Li3MgNi3O8 in P1, #1; r²SCAN+U; me* at 4° from a: 1.4 mₑ; me* (3° from c*): 2.0 mₑ; conduction-band effective mass 5° off the ac-plane normal: 3.7 mₑ
CsGeClF2 in P2_1/m, #11; r²SCAN+rVV10; me*[100]: 1.2 mₑ; electron effective mass along b: 1.4 mₑ
C2H10Cl4CuN2 in P21/c; r²SCAN+rVV10; electron m* (∥ c): 2.0 mₑ; electron effective mass along b: 2.0 mₑ
KAuS5 in Ibam, #72; DFT-r2SCAN; electron effective mass along b: 0.63 mₑ; electron m* (∥ c): 0.85 mₑ; me*[100]: 5.9 mₑ